DFT results

* monoclinic NdYMgSiO$_6$ [P2$_1$]: DFT-r2SCAN (remark: 4f moments left out) total spin moment 0.00 μB/formula unit
* rhombohedral Y$_2$Bi$_2$Te$_3$ [R$\bar{3}$m]: r2SCAN+rVV10 total spin moment 0.00 μB/formula unit